DFT results

Calculations on C5H6ClNO5 (P-1, triclinic) with r2SCAN+rVV10 yield an average Bader volume of C of 9.8 Å³, an average Bader volume of H of 4.2 Å³, an average Bader volume of O of 16.3 Å³, an average Bader volume of N of 12.2 Å³ and an average Bader volume of Cl of 5.5 Å³.

Calculations on CoYFe glass (atomic ratio Co:Y:Fe = 60:22:18) with r²SCAN (remark: a learned potential made the glass) yield a density of 7.101 g/cm³ and a ΔE_f of 0.011 eV atom⁻¹.

With r2SCAN+rVV10, we obtain for C7H3Br2N (C2/m) an E above hull of 361 meV atom⁻¹, a cohesive energy E_c of 5.14 eV atom⁻¹ and a density of 2.39 g/cm³.

Calculations on negative charge carriers (e⁻) in BiSb3Te6 (R3m, rhombohedral) with r2SCAN + SOC (remark: The undoped crystal's own electrons and holes change the coefficient by 10 μV/K or more up to 10¹⁹ per cm³ at 300 K, up to 10¹⁹ at 600 K and up to 10²⁰ at 900 K, and the second set's often at heavier doping and lower temperature too. Those values, of which some even have their sign reversed, hang on the gap, and on giving electrons and holes the same relaxation time. r2SCAN usually makes a gap too narrow. HSE06 gives these bands a gap of 0.13 eV) yield a Seebeck coefficient α for a doping density of 1e+18/cm³ at 600 K of 76 μV/K and a Seebeck coefficient α for a doping density of 1e+20/cm³ at 600 K of -98 μV/K.

With r²SCAN, we obtain for La2Pt4SnSi3 (P-4m2, tetragonal) a 5d-projected electron count per La site in the occupied bands of 2.2, a band center ε_5d − E_F of occupied La states of -2.92 eV, a 4f-projected electron count per La site in the occupied bands of 0.2, a band center ε_4f − E_F of occupied La states of -2.36 eV, a 5d-projected electron count per Pt site in the occupied bands of 8.9 and a band center ε_5d − E_F of occupied Pt states of -4.08 eV.

Calculations on CaPt3Si (I4mm, tetragonal) with r²SCAN yield an average Bader charge of Ca of 1.46 e, an average Bader charge of Pt of -1.07 e and an average Bader charge of Si of 1.73 e.

Calculations on HfCo2B2 (I4/mmm, tetragonal) with WC yield an electronic density of states near the Fermi level (within about 0.2 eV) of 0.371 states/eV per atom.

With r2SCAN+rVV10, we obtain for PtICl3 (C2/m, monoclinic) a 5d-projected electron count per Pt site in the occupied bands of 8.2, a mean energy of the filled platinum 5d states measured from the valence band edge of -3.97 eV, a 5p-projected electron count per I site in the occupied bands of 4.7, a mean energy of the filled iodine 5p states measured from the valence band edge of -2.82 eV, a 3p-projected electron count per Cl site in the occupied bands of 5.4 and a mean energy of the filled chlorine 3p states measured from the valence band edge of -2.50 eV.

With r²SCAN, we obtain for Ba2Ag2ZnO2Se2 (Cmce) an E above hull of 21 meV atom⁻¹, a cohesive energy E_c of 4.06 eV atom⁻¹ and a density of 6.68 g/cm³.

Calculations on HfSbTe (C2/m, monoclinic) with HSE yield a net magnetic moment μ of 0.00 μ_B/atom.

With r²SCAN, we obtain for the (100) face of Ni4Au2Si7 (C2/m, monoclinic) (outermost layer Au, subsurface Si) a Δz of surface Au (positive away from the slab center) of -0.07 angstrom.

With r2SCAN+rVV10, we obtain for the 119Sn Mössbauer spectrum of Cs2SnTe3 (P-1) a chemical isomer shift of tin relative to SnO2 or CaSnO3 of 1.75 mm/s, a Sn quadrupole splitting of 1.03 mm/s, a tin electric field gradient (V_zz) of -11.0 ×10²¹ V/m² and an asymmetry parameter η of the Sn EFG tensor of 0.92.